r²SCAN run on Mg₇In [Fm3̄m, #225] finished: lowest optical phonon at the zone centre (negative if imaginary) = 93.39 cm⁻¹, mean linear thermal expansion coefficient at 300 K = 21.70 10⁻⁶/K, mean Grüneisen parameter at 300 K = 1.548, heat capacity at constant pressure at 300 K = 196.32 J/(mol K), entropy at 298.15 K = 267.20 J/(mol K)
PBEsol run on Al₄PAs₂Sb [R3m, #160] finished: lowest optical phonon at the zone centre (negative if imaginary) = 46.37 cm⁻¹, mean linear thermal expansion coefficient at 300 K = 4.018 10⁻⁶/K, mean Grüneisen parameter at 300 K = 0.539, heat capacity at constant pressure at 300 K = 176.40 J/(mol K), entropy at 298.15 K = 219.12 J/(mol K)
PBEsol run on GaVO₄ [Cmcm, #63] finished: lowest optical phonon at the zone centre (negative if imaginary) = 148.1 cm⁻¹, mean linear thermal expansion coefficient at 300 K = 6.370 10⁻⁶/K, mean Grüneisen parameter at 300 K = 0.720, heat capacity at constant pressure at 300 K = 109.14 J/(mol K), entropy at 298.15 K = 102.84 J/(mol K), mean electronic relative permittivity = 4.442
PET-OMAD-S (machine-learned potential) run on MgBe2As2 [P-3m1] finished: lowest optical phonon at the zone centre (negative if imaginary) = 92.82 cm⁻¹, mean linear thermal expansion coefficient at 300 K = 13.38 10⁻⁶/K, thermal expansion coefficient across the c axis at 300 K = 13.34 10⁻⁶/K, thermal expansion coefficient along the c axis at 300 K = 13.46 10⁻⁶/K, mean Grüneisen parameter at 300 K = 1.379, heat capacity at constant pressure at 300 K = 108.25 J/(mol K)
PBEsol run on PtCu₃ [I4/mmm, #139] finished: lowest optical phonon at the zone centre (negative if imaginary) = 94.43 cm⁻¹, mean linear thermal expansion coefficient at 300 K = 11.55 10⁻⁶/K, mean Grüneisen parameter at 300 K = 2.133, heat capacity at constant pressure at 300 K = 97.40 J/(mol K), entropy at 298.15 K = 134.80 J/(mol K)
r²SCAN run on Mg₂NiAu [Fm3̄m, #225] finished: lowest optical phonon at the zone centre (negative if imaginary) = 100.5 cm⁻¹, mean linear thermal expansion coefficient at 300 K = 17.13 10⁻⁶/K, mean Grüneisen parameter at 300 K = 2.006, heat capacity at constant pressure at 300 K = 96.72 J/(mol K), entropy at 298.15 K = 139.40 J/(mol K)
PBEsol run on Lu₂YAlO₆ [R3̄, #148] finished: lowest optical phonon at the zone centre (negative if imaginary) = 117.7 cm⁻¹, mean electronic relative permittivity = 4.221, mean linear thermal expansion coefficient at 300 K = 4.337 10⁻⁶/K, mean Grüneisen parameter at 300 K = 0.673, heat capacity at constant pressure at 300 K = 195.7 J/(mol K), entropy at 298.15 K = 197.6 J/(mol K)
r²SCAN run on MgBeSe₂ [Cm, #8] finished: lowest optical phonon at the zone centre (negative if imaginary) = 63.85 cm⁻¹, mean linear thermal expansion coefficient at 300 K = 6.708 10⁻⁶/K, mean Grüneisen parameter at 300 K = 0.751, heat capacity at constant pressure at 300 K = 87.00 J/(mol K), entropy at 298.15 K = 109.64 J/(mol K)
r²SCAN run on AgAlSe₂ [P4₂/m, #84] finished: lowest optical phonon at the zone centre (negative if imaginary) = 32.33 cm⁻¹, mean linear thermal expansion coefficient at 300 K = 1.551 10⁻⁶/K, thermal expansion coefficient across the c axis at 300 K = 5.280 10⁻⁶/K, thermal expansion coefficient along the c axis at 300 K = -5.907 10⁻⁶/K, mean Grüneisen parameter at 300 K = 0.035, heat capacity at constant pressure at 300 K = 92.32 J/(mol K)
PBEsol run on SrAl2Te4 [I422] finished: lowest optical phonon at the zone centre (negative if imaginary) = 37.08 cm⁻¹, mean linear thermal expansion coefficient at 300 K = 15.58 10⁻⁶/K, thermal expansion coefficient across the c axis at 300 K = 18.27 10⁻⁶/K, thermal expansion coefficient along the c axis at 300 K = 10.19 10⁻⁶/K, mean Grüneisen parameter at 300 K = 1.042, heat capacity at constant pressure at 300 K = 167.51 J/(mol K)
PET-OMAD-S (machine-learned potential) run on GaPO4 [I-4] finished: lowest optical phonon at the zone centre (negative if imaginary) = 140.5 cm⁻¹, mean linear thermal expansion coefficient at 300 K = 5.488 10⁻⁶/K, mean Grüneisen parameter at 300 K = 0.212, heat capacity at constant pressure at 300 K = 98.10 J/(mol K), entropy at 298.15 K = 105.90 J/(mol K) [lab value: GaPO4 (P3121): standard entropy = 105 J/(mol K) (298 K); GaPO4 (alpha-quartz type, P3121): heat capacity = 92.4 J/(mol K) (single crystal, 298 K); GaPO4 (high-cristobalite, F-43m): linear thermal expansion coefficient = 7.17 10⁻⁶/K (powder, above the low-high cristobalite transition, high-temperature XRD)]
PET-OMAD-S (machine-learned potential) run on SrMg₂O₃ [Immm, #71] finished: lowest optical phonon at the zone centre (negative if imaginary) = 95.71 cm⁻¹, mean linear thermal expansion coefficient at 300 K = 11.17 10⁻⁶/K, mean Grüneisen parameter at 300 K = 1.456, heat capacity at constant pressure at 300 K = 120.36 J/(mol K), entropy at 298.15 K = 115.80 J/(mol K)